Calculated properties

NiRh2Zn4 in I4/mmm by r2SCAN (remark: metallic, and in good metals electrons carry most of the heat) => electronic thermal conductivity κ_e at 300 K estimated using the Wiedemann-Franz law 110 W/(m K), Pugh ratio (K/G) 2.15, v_l 5.34 km/s, transverse speed of sound 2.86 km/s, v_m 3.20 km/s, characteristic Debye temperature Θ 394 K, minimum lattice thermal conductivity 1.1 W/(m K)
V8Pt in I4/mmm by r2SCAN => occupation n_3d per V atom 4.0, centroid of the occupied V 3d PDOS (E_F = 0) -1.45 eV, occupation n_5d per Pt atom 8.8, centroid of the occupied Pt 5d PDOS (E_F = 0) -4.69 eV
MoGe in P213 by r2SCAN => rigidity modulus 116 GPa, Young's modulus 292 GPa
La2Se2S in Cmc21 by r2SCAN and r2SCAN+rVV10 => frequency of the highest polar LO mode 310 1/cm
trigonal Sb2Te(0001)/antifluorite lithium oxide (111) junction by r2SCAN+rVV10 (remark: this method failed a lab check: work of separation) => interface separation energy 0.293 J/m²
AgMgPt2O6 in Cmmm by r2SCAN => density of states effective mass for electrons 7.3 m₀, electron effective density of states (Nc) at 300 K 4.9e+20 cm^-3, ΔE to next CB (same spin) 0.44 eV, effective mass of a hole (m*_h) 3.4 m₀, valence band DOS mass 3.6 m₀, effective density of states for holes at T = 300 K 1.7e+20 cm^-3
magnesium tetraboride in Pnma by r2SCAN => E above hull 0.0 meV/atom, atomization energy per atom 5.47 eV atom⁻¹, ρ 2.53 g/cm3 [observed: density = 2.495 g/cm³ (pycnometry)]
Ag7ZnF12 in R-3 by r2SCAN (remark: may be too low, without LO-TO splitting) => highest phonon frequency ω_max 400 1/cm
Sr2ZnMoO6 in I4/m by r2SCAN => average partial charge on strontium by Bader partitioning 1.65 e, average partial charge on zinc by Bader partitioning 1.40 e, average partial charge on molybdenum by Bader partitioning 2.85 e, average partial charge on oxygen by Bader partitioning -1.26 e
Ba2TiSnO6 in P4/mmm, P4/mmm chemical order, 67% hetero-pairs by BLYP+U (remark: doubtful: it includes the strain energy of another functional's geometry) => relative energy vs. Fm-3m ordering 6.007 meV/atom
CaAl2Si2O8 in P21 by r2SCAN (remark: signs depend on the cell's orientation) => piezoelectric modulus e14 0.04 C m⁻², piezoelectric modulus e16 -0.10 C m⁻², piezoelectric modulus e21 -0.25 C m⁻², piezoelectric modulus e22 0.24 C m⁻², piezoelectric modulus e23 0.01 C m⁻², piezoelectric modulus e25 0.01 C m⁻²
corundum (alumina), complex formed by carbon substituting for aluminum and gallium substituting for aluminum by HSE06 (remark: C_Al–Ga_Al(-1) has rearranged away from the named sites) => M_tot (q = -1) 0 μ_B